First-principles data

optB88-vdW run on CoVGe [Pnma], -2.4% biaxial strain in the (001) plane, other dimensions held (remark: doubtful: the average over energy may be far from the value at the Fermi level itself, and can even change the other way) finished: near-Fermi-level density of states (DOS, window half-width ≈ 0.4 eV) = 0.847 states/eV per atom
DFT-HSE06 run on Nb₂₅La₂C₂₇ [Immm], close pair finished: near-Fermi-level density of states (DOS, window half-width ≈ 0.4 eV) = 0.286 states/eV per atom
DFT-HSE06 run on Hf3O [P6322], F substituting for O, 1 in 6 finished: near-Fermi-level density of states (DOS, window half-width ≈ 0.4 eV) = 0.386 states/eV per atom
DFT-PBEsol run on Mn2Fe2Co3Ni9 [Pmm2], Au substituting for Ni (site 7 of 9), 11.1% Au finished: near-Fermi-level density of states (DOS, window half-width ≈ 0.4 eV) = 1.005 states/eV per atom, spin polarization near the Fermi level = -16.65 %, total magnetization of the cell = 20.63 μ_B, largest atomic spin magnetic moment = 3.081 μ_B
r2SCAN+SOC run on Mo2RuIr5Al4 [I4/mmm] finished: near-Fermi-level density of states (DOS, window half-width ≈ 0.4 eV) = 0.291 states/eV per atom
DFT-HSE06 run on Y₆P₃TeS₂ [C2/m], +3.38% shear strain between [100] and [010] finished: near-Fermi-level density of states (DOS, window half-width ≈ 0.4 eV) = 0.290 states/eV per atom, E(ε) − E(0) = 4.937 meV per atom, τ = 2.018 GPa
vdW-DF-cx run on PbCoIrO₆ [P-31m] finished: near-Fermi-level density of states (DOS, window half-width ≈ 0.4 eV) = 0.685 states/eV per atom, spin polarization near the Fermi level = -15.33 %, largest atomic spin magnetic moment = 0.419 μ_B
DFT (LDA) run on Mo2CoPtAl8 [R3] finished: near-Fermi-level density of states (DOS, window half-width ≈ 0.4 eV) = 0.405 states/eV per atom
MS-PBEl run on IrRuMoO₆ [P3m1] finished: near-Fermi-level density of states (DOS, window half-width ≈ 0.4 eV) = 0.267 states/eV per atom, spin polarization near the Fermi level = -3.00 %, largest atomic spin magnetic moment = 1.733 μ_B
r2SCAN+SOC run on ZrTa₂C₃ [P4/nmm] finished: near-Fermi-level density of states (DOS, window half-width ≈ 0.4 eV) = 0.269 states/eV per atom
DFT-HSE06 run on WSnO4 [Cmmm] finished: near-Fermi-level density of states (DOS, window half-width ≈ 0.4 eV) = 0.222 states/eV per atom
DFT-PBEsol run on Cd₃Tl₃Zr [R-3m], 1 + 1 superlattice finished: near-Fermi-level density of states (DOS, window half-width ≈ 0.4 eV) = 0.359 states/eV per atom
r2SCAN-L run on PuFe3B2 [P6/mmm] (remark: doubtful) finished: near-Fermi-level density of states (DOS, window half-width ≈ 0.4 eV) = 1.096 states/eV per atom, spin polarization near the Fermi level = 65.77 %, largest atomic spin magnetic moment = 4.718 μ_B
DFT-HSE06 run on ZnAgPd₂ [P4/mmm], Ga-on-Zn substitution, 25% Ga finished: near-Fermi-level density of states (DOS, window half-width ≈ 0.4 eV) = 0.213 states/eV per atom
DFT-PBEsol run on SnPb3 [R3m] finished: near-Fermi-level density of states (DOS, window half-width ≈ 0.4 eV) = 0.254 states/eV per atom, ω_max(Γ) of the simulation cell = 140.6 cm^-1
SCAN run on Ni₃PdTi₂HfP₄ [Pm] finished: near-Fermi-level density of states (DOS, window half-width ≈ 0.4 eV) = 0.335 states/eV per atom